Simulation summary

1. Ir2Zr2Ca (No. 139): DFT (r2SCAN) energy released on H2 uptake 2.03 eV per molecule, first-step gravimetric H2 capacity 0.33 %
2. Pt2Ni6Fe (No. 12): DFT (r2SCAN) theoretical density 12.39 g/cm3, E_hull (compound itself excluded from the hull) 26 meV per atom, cohesive energy 4.98 eV atom⁻¹, total DOS at the Fermi energy 0.85 per eV per atom
3. SiGe(001) with a Rh2Si overlayer: r2SCAN with HSE06 band edges n-type SBH 0.78 eV, p-type SBH 0.25 eV
4. BeZnSe2 (No. 8), electrons: r2SCAN + spin-orbit coupling Seebeck coefficient S at T = 600 K and doping concentration 1e+18 cm⁻³ -533 μV K⁻¹, Seebeck coefficient S at T = 600 K and doping concentration 1e+19 cm⁻³ -345 μV K⁻¹, Seebeck coefficient S at T = 600 K and doping concentration 1e+20 cm⁻³ -187 μV K⁻¹, Seebeck coefficient S at T = 600 K and doping concentration 1e+21 cm⁻³ -67 μV K⁻¹
5. VCrS4 (No. 187): r2SCAN+rVV10 computed bandgap energy 0.10 eV
6. CaPF7 (No. 2), electrons: HSE06 + spin-orbit coupling Seebeck coefficient S at T = 900 K and doping concentration 1e+18 cm⁻³ -577 μV K⁻¹, Seebeck coefficient S at T = 900 K and doping concentration 1e+19 cm⁻³ -380 μV K⁻¹, Seebeck coefficient S at T = 900 K and doping concentration 1e+20 cm⁻³ -191 μV K⁻¹
7. Mo3ZrB2C2 (No. 38): DFT (r2SCAN) DOS-weighted average of E − EF over occupied C 2p states -4.31 eV
8. Ga9Ru2La3 (No. 71): DFT (r2SCAN) reflection dip wavelength λ_dip 630 nm, minimum reflectance of the dip 51 %
9. RhRuSrSb2 (No. 119): DFT (r2SCAN) Ru NQCC (absolute value) 33.0 MHz, highest pure quadrupole resonance frequency of ruthenium 9.90 MHz, rhodium electric field gradient (Vzz) -1.33 ×10²¹ V/m², (Vxx − Vyy)/Vzz at the Rh site 0.00, antimony electric field gradient (Vzz) 10.8 ×10²¹ V/m², (Vxx − Vyy)/Vzz at the Sb site 0.61
10. La4Ni3O8 (La438) (No. 139): r2SCAN+U formation energy from the elements -2.72 eV atom⁻¹
11. TaTe2 (C2/m): r2SCAN+rVV10 tantalum electric field gradient (Vzz) -29.7 ×10²¹ V/m², (Vxx − Vyy)/Vzz at the Ta site 0.45, Ta NQCC (absolute value) 2275 MHz, highest pure quadrupole resonance frequency of tantalum 478 MHz
12. ordered W0.5Mo0.5S2 (No. 187), for T = 600 K: r2SCAN+rVV10 κ_lat 46 W/(m K), kL (no isotope scattering) 51 W/(m K), lattice thermal conductivity κL for 100 nm grains 21 W/(m K), phononic thermal diffusivity 21 mm²/s, CV per unit volume 2.19 MJ/(m³ K), heat-capacity-weighted relative anharmonic linewidth (% of phonon frequency) 0.39